BiSbAs in P3m1; HSE06, intrinsic part, bands filled at 300 K; σSH (HSE06) 482 ħ/e S/cm; unconventional spin Hall conductivity (HSE06, spin polarisation along the spin flow) 257 ħ/e S/cm